Simulation summary

According to r²SCAN, ordered Mg3Ga0.5Al0.5 (#38) has a resistivity–mean free path product along the worst axis of 11.5 ×10⁻¹⁶ Ω m². According to r²SCAN, Sc2GaAl (P4/mmm) has a Sc 3d projected DOS at the Fermi level (states/eV per Sc atom) of 0.56, a Ga 4s projected DOS at the Fermi level (states/eV per Ga atom) of 0.041, a Ga 4p projected DOS at the Fermi level (states/eV per Ga atom) of 0.13 and an Al 3p projected DOS at the Fermi level (states/eV per Al atom) of 0.11. According to PBEsol, Ba2VO4 (I4/mmm) (+3% biaxial strain in the (100) plane) has a lowest ω_opt(Γ) (< 0 if imaginary) of 92.43 cm⁻¹. According to r2SCAN+U, NiPtHfO6 (P42nm) (at 600 K) has a third-order anharmonic force in classically sampled thermal configurations as a percent of the harmonic force of 21, a % of heat-carrying phonon scattering from 4ph processes of 11 and a 100 × κ_C/(κ_P + κ_C) of 12. According to LDA, La2InSbTe6 (Cm) (remark: doubtful: the gap is so narrow that the bands may be inverted) has an effective mass of electrons of 0.38 m_e. At the r2SCAN with HSE06 band edges level, Va_Ba in BaGeTeO6 (#188) shows an emission FWHM at 300 K for electron capture in charge state -1 of 0.85 eV. According to PBEsol, Zn_Ti in anatase titania (#141) (substituted fraction x = 1/10) has a ΔE_sub of 9.26 eV. According to r²SCAN, LaYCu2O4 (#164) has a static k value of 11.7. At the r2SCAN+U level, BaPbNiF6 (P3) shows a volume of 14.4 A^3/atom. According to HSE06 + SOC, mobile holes (h⁺) in langasite-type STGS has a Seebeck coefficient at 900 K and a carrier concentration of 1e+18 cm⁻³ of 827 μV/K, a Seebeck coefficient at 900 K and a carrier concentration of 1e+19 cm⁻³ of 628 μV/K, a Seebeck coefficient at 900 K and a carrier concentration of 1e+20 cm⁻³ of 430 μV/K and a Seebeck coefficient at 900 K and a carrier concentration of 1e+21 cm⁻³ of 232 μV/K. According to PBEsol, KLuSe2 (#164) has a lowest ω_opt(Γ) (< 0 if imaginary) of 79.83 cm⁻¹, a mean electronic dielectric constant ε_∞ of 5.738, a directionally averaged long-wavelength refractive index of 2.395 and an optical anisotropy Δn (n_e − n_o) of -0.365. According to r²SCAN, KTlHfF6 (#163) has an effective mass of electrons of 0.90 m_e. According to r2SCAN shifted to the HSE06 gap, Na3AgO2 (Ibam) has a refractive index n_a at 589 nm of 2.01, an index of refraction for b-polarized light (589 nm) of 1.99 and a n_c(589 nm) of 2.04. At the r²SCAN level, Co3Si2P4 (#14) (remark: the magnetic order is undecided) shows a largest local moment of 0.43 μ_B, a magnetisation μ_0M of 0.10 T, a magnitude of the spin polarization at the Fermi level of 85 % and an E(lowest non-FM order) − E(FM) of 4 meV per magnetic atom. At the r2SCAN+rVV10 level, Va_Se⁰ in ordered VSe1.5S0.5 (#187) (Se-rich limit) shows a defect formation energy of 2.24 eV. At the r2SCAN+rVV10 level, KAlBr6 (P1) shows a mean Bader effective charge Q_B of K of 0.86 e, a mean Bader effective charge Q_B of Al of 2.36 e and a mean Bader effective charge Q_B of Br of -0.54 e.